Simulation summary

Q: What does PBEsol give for ScTe (space group Fm-3m, no. 225)?
A: The cell volume V (Z = 4) is 195.3 Å³.

Q: What does r²SCAN give for PtHo2SrO5 (space group P4/mbm, no. 127)?
A: The cell volume V is 240.3 Å³ and the number of atoms in the cell is 18.

Task: estimate the r²SCAN+rVV10 result for Nb2MoSe2Te4 (space group P3m1).
Answer: cell volume V (9 atoms) 232.1 Å³

Task: estimate the rev-vdW-DF2 result for VZrHfS6 (space group P3m1, no. 156).
Answer: cell volume V (9 atoms) 184.4 Å³